First-principles data

crystal, symmetry, method, intraband plasma energy ħω_p [eV]
LiHfS2, P-3m1, "r2SCAN+rVV10, from the optical spectrum", 4.59